Computed values

| Formula | Symmetry | Method | K_0 [GPa] |
|---|---|---|---|
| In6P3SbAs2 | C2/m, No. 12 | PET-OMat-S (machine-learned potential) | 58 |